With PET-OMat-S (machine-learned potential), we obtain for NiCdO2 (Pmmm) a unit cell volume of 47.22 Å³ and a number of atoms in the cell of 4.